| Crystal | Space group | Method | Result |
|---|---|---|---|
| monoclinic ZrCoBr6 | C2/c | r²SCAN+U+rVV10 | volume of the conventional unit cell (Z = 4) 928.6 Å³ |
| tetragonal Ru4W4Ta | I4/mmm | SevenNet-0 (machine-learned potential) | volume of the conventional unit cell (Z = 2) 277.7 Å³ |
| trigonal Zr2HfS5Se | P3m1 | PBE+D3(BJ) | volume of the conventional unit cell 199.2 Å³; number of formula units Z 1 |
| Ca2MgSe3 | P-3m1 | PET-OMAD-S (machine-learned potential) | volume of the conventional unit cell (6 atoms) 140.9 Å³ |
| tetragonal dinickel silicide | I4/mmm | HSEsol | volume of the conventional unit cell 70.44 Å³; number of formula units Z 2 |
| tetragonal Mo5Ba2O6N3 | P-4m2 | r2SCAN | volume of the conventional unit cell (16 atoms) 201.6 Å³ |
| trigonal ScBN2 | P3m1 | WC | volume of the conventional unit cell (4 atoms) 39.89 Å³; volume per atom 9.972 Å³ |
| chalcopyrite cadmium tin arsenide | - | RPBE | volume of the conventional unit cell (16 atoms) 487.4 Å³ |
| trigonal Cu3AgZr2 | P3m1 | optB86b-vdW | volume of the conventional unit cell 98.92 Å³; number of atoms in the cell 6; volume per atom 16.49 Å³ |
| CdSe | P3121 | LDA | volume of the conventional unit cell (Z = 3) 141.9 Å³ |
| tetragonal AlGaAg2Te4 | I-4 | PET-MAD-S 1.6 (machine-learned potential) | volume of the conventional unit cell 491.7 Å³; number of formula units Z 2 |
| tetragonal Al3Ni4MgCa2 | P-4m2 | PBEsol | volume of the conventional unit cell 169.9 Å³; number of formula units Z 1 |
| orthorhombic HfBe | Cmcm | PBEsol | volume of the conventional unit cell (Z = 4) 121.1 Å³ |
| rhombohedral ZnY | R-3m | LDA | volume of the conventional unit cell (hexagonal axes, Z = 3) 138.6 Å³ |
| BaRuPtO6 | P-31c | r2SCAN | volume of the conventional unit cell 272.2 Å³; number of formula units Z 2 |
| CuNi7C2 | P4/mmm | LDA | volume of the conventional unit cell 98.01 Å³; number of formula units Z 1; volume per atom 9.801 Å³ |
| orthorhombic CdZn3Cu4Ag4 | Pmm2 | PBEsol | volume of the conventional unit cell 186.6 Å³; number of formula units Z 1 |
| orthorhombic Pb2Sn2Ir | Pnc2 | PET-MAD-S 1.6 (machine-learned potential) | volume of the conventional unit cell 253.3 Å³; number of atoms in the cell 10; volume per atom 25.33 Å³ |
| orthorhombic Zn2Rh3Lu3Mg | Amm2 | PBEsol | volume of the conventional unit cell 325.6 Å³; number of atoms in the cell 18 |
| tetragonal PdSr2H4 | I4/mmm | HSE06 | volume of the conventional unit cell (Z = 2) 211.8 Å³ |
| monoclinic BaSiN2O8 | C2/m | PBEsol | volume of the conventional unit cell 256.5 Å³; number of atoms in the cell 24; volume per atom 10.69 Å³ |
| trigonal LiCsSO | P3m1 | PBE+D3 | volume of the conventional unit cell 209.7 Å³; number of formula units Z 2 |
| monoclinic SnMgCu2STe3 | Cm | MACE-MPA-0 (machine-learned potential) | volume of the conventional unit cell 449.7 Å³; number of formula units Z 2; volume per atom 28.11 Å³ |
| cubic Co4RuZr | F-43m | r2SCAN | volume of the conventional unit cell (24 atoms) 310.2 Å³ |
| orthorhombic AlSr2LiSi2 | Ibam | r2SCAN | volume of the conventional unit cell 572.9 Å³; number of formula units Z 4 |
| cubic Y8S7 | Fm-3m | r2SCAN | volume of the conventional unit cell (60 atoms) 1333 Å³ |
| Ru2Ge3 | R-3c | r2SCAN | volume of the conventional unit cell (hexagonal axes) 509.6 Å³; number of atoms in the cell 30 |
| monoclinic SnZrTe4 | P2/m | LDA | volume of the conventional unit cell (6 atoms) 178.8 Å³; volume per atom 29.80 Å³ |
| In2GaAl3As6 | P-4m2 | PBEsol | volume of the conventional unit cell 293.5 Å³; number of atoms in the cell 12 |
| monoclinic WGeSi | Cm | r2SCAN | volume of the conventional unit cell 341.8 Å³; number of atoms in the cell 24 |
| tetragonal CoMnAs | P4/nmm | r2SCAN | volume of the conventional unit cell (6 atoms) 82.86 Å³ |
| rhombohedral ZnMg4S2Te3 | R3m | PBE0 | volume of the conventional unit cell (hexagonal axes, 30 atoms) 842.4 Å³ |